At the r²SCAN level, HfCu$_{3}$ (space group Pmmn) shows an energy above the hull (EAH) of 35 meV per atom, a cohesive energy per atom of 4.65 eV/atom, a total DOS at the Fermi energy of 0.49 per eV per atom, a band-structure Sommerfeld coefficient γ$_{band}$ of 4.64 mJ/(mol K²), a density of 11.05 g cm⁻³ and an energy of formation including the spin-orbit interaction of -0.138 eV/atom. At the r²SCAN level, YZrFe$_{6}$B$_{4}$ (space group Pmmm) shows an energy above the hull (EAH) of 170 meV per atom, a cohesive energy per atom of 5.47 eV/atom, a total DOS at the Fermi energy of 0.49 per eV per atom, a band-structure Sommerfeld coefficient γ$_{band}$ of 13.8 mJ/(mol K²) and a density of 6.98 g cm⁻³. According to r²SCAN+rVV10, Y6BiSb2Te3 (space group C2/m) has an energy above the hull (EAH) of 3 meV per atom, a cohesive energy per atom of 4.95 eV/atom, a total DOS at the Fermi energy of 0.39 per eV per atom, a band-structure Sommerfeld coefficient γ$_{band}$ of 11.0 mJ/(mol K²), a density of 6.41 g cm⁻³ and an energy of formation including the spin-orbit interaction of -1.465 eV/atom. At the r²SCAN level, Ca$_{8}$Pt$_{2}$Bi (space group C2/m) shows an energy above the hull (EAH) of 76 meV per atom, a cohesive energy per atom of 3.40 eV/atom, a total DOS at the Fermi energy of 0.51 per eV per atom, a band-structure Sommerfeld coefficient γ$_{band}$ of 13.2 mJ/(mol K²), a density of 4.46 g cm⁻³ and an energy of formation including the spin-orbit interaction of -0.627 eV/atom.